First-principles data

r2SCAN predicts that monoclinic La3Ni2Cu4 (space group C2/m) has an imaginary part of the interband dielectric function at 0.5 eV of 46, an imaginary part of the interband dielectric function at 0.75 eV of 45, an imaginary part of the interband dielectric function at 1 eV of 37, an imaginary part of the interband dielectric function at 1.25 eV of 28, an imaginary part of the interband dielectric function at 1.5 eV of 24 and an imaginary part of the interband dielectric function at 2 eV of 17.
r2SCAN predicts that rhombohedral Cu6Zn8Ge (space group R-3) has an imaginary part of the interband dielectric function at 0.5 eV of 141, an imaginary part of the interband dielectric function at 0.75 eV of 50, an imaginary part of the interband dielectric function at 1 eV of 29, an imaginary part of the interband dielectric function at 1.25 eV of 25, an imaginary part of the interband dielectric function at 1.5 eV of 24 and an imaginary part of the interband dielectric function at 2 eV of 18.
r2SCAN predicts that monoclinic Sc5HfAs6 (space group C2/m) has an imaginary part of the interband dielectric function at 0.5 eV of 1.6, an imaginary part of the interband dielectric function at 0.75 eV of 4.3, an imaginary part of the interband dielectric function at 1 eV of 7.7, an imaginary part of the interband dielectric function at 1.25 eV of 9.6, an imaginary part of the interband dielectric function at 1.5 eV of 9.8 and an imaginary part of the interband dielectric function at 2 eV of 12.
r2SCAN gives hexagonal CaMg3Ni2 (space group P6/mmm) an imaginary part of the interband dielectric function at 0.5 eV of 61, an imaginary part of the interband dielectric function at 0.75 eV of 34, an imaginary part of the interband dielectric function at 1 eV of 19, an imaginary part of the interband dielectric function at 1.25 eV of 16, an imaginary part of the interband dielectric function at 1.5 eV of 15 and an imaginary part of the interband dielectric function at 2 eV of 15.